Simulation summary

MnCoP (Pnma) / r2SCAN meta-GGA / energy above hull 0.0 meV/atom / cohesive energy 4.42 eV/atom / states at Fermi level 0.29 per eV per atom / unenhanced Sommerfeld coefficient 2.04 mJ/(mol K²) / density 7.10 g/cm³
chromium iron boride (Cr₃FeB₂) (Fmm2, orthorhombic) / r2SCAN meta-GGA / energy above hull 98 meV/atom / cohesive energy 4.77 eV/atom / states at Fermi level 0.59 per eV per atom / unenhanced Sommerfeld coefficient 8.40 mJ/(mol K²) / density 7.04 g/cm³
intermetallic NbMo₂ (Fmmm, orthorhombic) / r2SCAN meta-GGA / lowest optical phonon at the zone centre (negative if imaginary) 148.8 cm⁻¹ / mean linear thermal expansion coefficient at 300 K 5.206 10⁻⁶/K / mean Grüneisen parameter at 300 K 1.572 / heat capacity at constant pressure at 300 K 71.04 J/(mol K) / entropy at 298.15 K 85.86 J/(mol K)
NH4HgCl2 (Cm) / r²SCAN+rVV10 / energy above hull 137 meV/atom / cohesive energy 2.77 eV/atom / states at Fermi level 0.05 per eV per atom / unenhanced Sommerfeld coefficient 1.04 mJ/(mol K²) / density 3.46 g/cm³ / formation energy with spin-orbit coupling -0.570 eV/atom